With r²SCAN's bands fitted to HSE06's (with spin-orbit coupling), we obtain for Cd2P3SbSn2 (C2, #5) a band gap of the bands used, in HSE06 with spin-orbit coupling of 0.73 eV.
Calculations on Ga4GeSb2Te (I-42m, #121) (temperature: 600, bands: hse06, carriers: electrons, doping: 19) with r²SCAN's bands fitted to HSE06's (with spin-orbit coupling) yield a band gap of the bands used, in HSE06 with spin-orbit coupling of 0.74 eV.
With r²SCAN's bands fitted to HSE06's (with spin-orbit coupling), we obtain for BiInSe3 (R3m) a band gap of the bands used, in HSE06 with spin-orbit coupling of 0.64 eV.
Calculations on Sr3P14 (P21/c) with r²SCAN's bands fitted to HSE06's (with spin-orbit coupling) yield a band gap of the bands used, in HSE06 with spin-orbit coupling of 2.54 eV.
Calculations on PbS2 (P-3m1, #164) with r²SCAN's bands fitted to HSE06's (with spin-orbit coupling) yield a band gap of the bands used, in HSE06 with spin-orbit coupling of 0.87 eV.